tetragonal Zr2RuSi2 (space group P4/mbm, no. 127) | r2SCAN | volume of the unit cell (10 atoms) 166.5 Å³